Simulation summary

formula  symmetry  case  theory  result
orthorhombic ordered Cd0.25Zn0.75S  #31  temperature: 600, bands: hse06, carriers: holes, doping: 19  AMSET without the carriers' screening of phonons (r2SCAN's bands fitted to HSE06's, without spin-orbit coupling)  μ_p at 600 K from AMSET 6 cm2/V·s; AMSET hole mobility along the second-best axis at 600 K 6 cm2/V·s; relative contribution of polar optical phonons to hole scattering in the pure crystal at 600 K 96 %; intrinsic hole–polar-phonon scattering rate at 600 K 232.5 per ps; μ_p from AMSET at 600 K and 10¹⁹ holes/cm³ 5 cm2/V·s; AMSET-predicted p-type electrical conductivity at a carrier density of 10¹⁹ cm⁻³ and T = 600 K 9 S/cm
Cu2Ga2Se3S  C2  -  AMSET without the carriers' screening of phonons (r2SCAN's bands fitted to HSE06's, with spin-orbit coupling)  μ_p at 600 K from AMSET 34 cm2/V·s; p-type PF_max (AMSET, 600 K) 26.0 μW/(cm K²); S (AMSET, p = 10¹⁹ cm⁻³, T = 600 K) 414 μV/K; ZT_max (p-type, T = 600 K, κ_ph assumed) 0.76; AMSET hole mobility along the second-best axis at 600 K 28 cm2/V·s; intrinsic hole–polar-phonon scattering rate at 600 K 68.7 per ps
tetragonal BiThNSe2  #129  temperature: 600, bands: hse06, carriers: holes, doping: 19  AMSET without the carriers' screening of phonons (r2SCAN's bands fitted to HSE06's, with spin-orbit coupling)  μ_p at 600 K from AMSET 11 cm2/V·s; AMSET hole mobility along the second-best axis at 600 K 17 cm2/V·s; relative contribution of polar optical phonons to hole scattering in the pure crystal at 600 K 96 %; intrinsic hole–polar-phonon scattering rate at 600 K 183.6 per ps; μ_p from AMSET at 600 K and 10¹⁹ holes/cm³ 11 cm2/V·s; AMSET-predicted p-type electrical conductivity at a carrier density of 10¹⁹ cm⁻³ and T = 600 K 32 S/cm
tetragonal Mg2HgZnSe4  #121  -  AMSET without the carriers' screening of phonons (r2SCAN's bands fitted to HSE06's, with spin-orbit coupling)  μ_p at 600 K from AMSET 6 cm2/V·s; p-type PF_max (AMSET, 600 K) 7.4 μW/(cm K²); S (AMSET, p = 10¹⁹ cm⁻³, T = 600 K) 443 μV/K; ZT_max (p-type, T = 600 K, κ_ph assumed) 0.33; AMSET hole mobility along the second-best axis at 600 K 7 cm2/V·s; intrinsic hole–polar-phonon scattering rate at 600 K 265.4 per ps
tetragonal Sr4BiAsO  #107  -  AMSET without the carriers' screening of phonons (r2SCAN's bands fitted to HSE06's, with spin-orbit coupling)  μ_p at 600 K from AMSET 18 cm2/V·s; p-type PF_max (AMSET, 600 K) 4.0 μW/(cm K²); S (AMSET, p = 10¹⁹ cm⁻³, T = 600 K) 312 μV/K; ZT_max (p-type, T = 600 K, κ_ph assumed) 0.21; AMSET hole mobility along the second-best axis at 600 K 26 cm2/V·s; intrinsic hole–polar-phonon scattering rate at 600 K 238.5 per ps